Calculated properties

formula  space group  functional  remark  result
CaGa  Cmcm  DFT (r2SCAN)  -  elastic constant C11 38.3 GPa; elastic constant C12 26.8 GPa; elastic constant C13 30.1 GPa; elastic constant C22 79.8 GPa; elastic constant C23 23.1 GPa; elastic constant C33 96.5 GPa
BaNiIn6  #123  DFT (r2SCAN)  -  elastic constant C11 88.8 GPa; elastic constant C12 29.4 GPa; elastic constant C13 37.8 GPa; elastic constant C33 91.6 GPa; elastic constant C44 25.7 GPa; elastic constant C66 31.0 GPa
LaNi3Ge2  #194  DFT (r2SCAN)  -  elastic constant C11 188 GPa; elastic constant C12 142 GPa; elastic constant C13 75.5 GPa; elastic constant C33 184 GPa; elastic constant C44 51.3 GPa
NiMn2Ti3(PO4)6  #146  r2SCAN+U  -  elastic constant C15 1.1 GPa
niobium pentoxide  #11  r2SCAN+rVV10  -  elastic constant C46 -9.9 GPa
La2Au4ZnAl3  #115  DFT (r2SCAN)  -  elastic constant C11 152 GPa; elastic constant C12 59.1 GPa; elastic constant C13 86.5 GPa; elastic constant C33 138 GPa; elastic constant C44 39.5 GPa; elastic constant C66 21.2 GPa
Ca2ZnSi2O7  P-421m  DFT (r2SCAN)  -  elastic constant C11 160 GPa; elastic constant C12 93.4 GPa; elastic constant C13 57.2 GPa; elastic constant C33 167 GPa; elastic constant C44 28.0 GPa; elastic constant C66 61.6 GPa
NbRhGe  #216  DFT (r2SCAN)  -  elastic constant C11 265 GPa; elastic constant C12 152 GPa; elastic constant C44 94.7 GPa
SrRhCuGe2  #119  DFT (r2SCAN)  -  elastic constant C11 150 GPa; elastic constant C12 42.8 GPa; elastic constant C13 61.8 GPa; elastic constant C33 98.2 GPa; elastic constant C44 50.0 GPa; elastic constant C66 26.6 GPa
ordered FeSe1.5S0.5  #6  DFT (r2SCAN)  -  elastic constant C44 83.4 GPa; elastic constant C55 120 GPa; elastic constant C66 116 GPa; elastic constant C15 3.8 GPa; elastic constant C25 -0.7 GPa; elastic constant C35 -3.8 GPa
Sr2RhIrO6  #12  DFT (r2SCAN)  -  elastic constant C11 218 GPa; elastic constant C12 92.5 GPa; elastic constant C13 132 GPa; elastic constant C22 376 GPa; elastic constant C23 76.1 GPa; elastic constant C33 336 GPa
LuNi4Sn  #216  DFT (r2SCAN)  -  elastic constant C11 220 GPa; elastic constant C12 128 GPa; elastic constant C44 69.6 GPa
Li2Sr6Cr2ON8  #2  DFT (r2SCAN)  -  elastic constant C11 137 GPa; elastic constant C12 51.9 GPa; elastic constant C13 50.9 GPa; elastic constant C22 184 GPa; elastic constant C23 70.7 GPa; elastic constant C33 99.1 GPa
VAsO4  #14  DFT (r2SCAN)  -  elastic constant C46 21.0 GPa
Hf2NbAg  P4/mmm  DFT (r2SCAN)  elastically unstable  elastic constant C11 141 GPa; elastic constant C12 144 GPa; elastic constant C13 106 GPa; elastic constant C33 130 GPa; elastic constant C44 67.2 GPa; elastic constant C66 50.8 GPa
CuAsF5  #15  r2SCAN+rVV10  -  elastic constant C11 64.3 GPa; elastic constant C12 17.7 GPa; elastic constant C13 36.8 GPa; elastic constant C22 34.9 GPa; elastic constant C23 8.7 GPa; elastic constant C33 67.9 GPa
BaAl2Si2  I4/mmm  DFT (r2SCAN)  -  elastic constant C11 97.7 GPa; elastic constant C12 41.3 GPa; elastic constant C13 41.0 GPa; elastic constant C33 45.3 GPa; elastic constant C44 30.1 GPa; elastic constant C66 40.8 GPa
Pr3CCl5  #15  r2SCAN+rVV10  -  elastic constant C46 0.4 GPa
BaHfGe2O7  C2  DFT (r2SCAN)  -  elastic constant C46 18.9 GPa
C14H13CoNO7  #2  r2SCAN+rVV10  -  elastic constant C45 0.8 GPa; elastic constant C46 -0.8 GPa; elastic constant C56 -3.7 GPa
SrSc2Ga4  #71  DFT (r2SCAN)  -  elastic constant C11 64.6 GPa; elastic constant C12 52.9 GPa; elastic constant C13 52.4 GPa; elastic constant C22 131 GPa; elastic constant C23 27.2 GPa; elastic constant C33 139 GPa
Ni12SiB5  Immm  DFT (r2SCAN)  -  elastic constant C44 58.7 GPa; elastic constant C55 102 GPa; elastic constant C66 119 GPa
SnSbTeSe2  #11  r2SCAN+rVV10  -  elastic constant C44 15.9 GPa; elastic constant C55 4.7 GPa; elastic constant C66 8.2 GPa; elastic constant C15 -2.0 GPa; elastic constant C25 0.5 GPa; elastic constant C35 8.7 GPa
CrS2  Fd-3m  DFT (r2SCAN)  -  elastic constant C11 72.4 GPa; elastic constant C12 37.6 GPa; elastic constant C44 20.5 GPa
rhodium silicide  #14  DFT (r2SCAN)  -  elastic constant C46 20.3 GPa
LiN  #71  DFT (r2SCAN)  -  elastic constant C44 57.1 GPa; elastic constant C55 35.4 GPa; elastic constant C66 26.6 GPa
W2Rh3Ir3  #187  DFT (r2SCAN)  -  elastic constant C11 599 GPa; elastic constant C12 208 GPa; elastic constant C13 221 GPa; elastic constant C33 639 GPa; elastic constant C44 154 GPa
C8H20S2Si2  #2  r2SCAN+rVV10  -  elastic constant C11 14.9 GPa; elastic constant C12 3.3 GPa; elastic constant C13 4.6 GPa; elastic constant C22 17.0 GPa; elastic constant C23 10.0 GPa; elastic constant C33 14.1 GPa
Cr3Te2S2  #12  DFT (r2SCAN)  -  elastic constant C44 29.4 GPa; elastic constant C55 20.3 GPa; elastic constant C66 35.0 GPa; elastic constant C15 0.5 GPa; elastic constant C25 0.4 GPa; elastic constant C35 -5.8 GPa
β-Sr2VO4  -  r2SCAN+U  -  elastic constant C11 135 GPa; elastic constant C12 28.3 GPa; elastic constant C13 51.6 GPa; elastic constant C22 121 GPa; elastic constant C23 64.4 GPa; elastic constant C33 168 GPa
SrPt4As6  #15  DFT (r2SCAN)  -  elastic constant C44 42.7 GPa; elastic constant C55 46.6 GPa; elastic constant C66 90.7 GPa; elastic constant C15 2.4 GPa; elastic constant C25 -1.7 GPa; elastic constant C35 -7.1 GPa
Cs6NpO6  #148  DFT (r2SCAN)  -  elastic constant C15 -3.2 GPa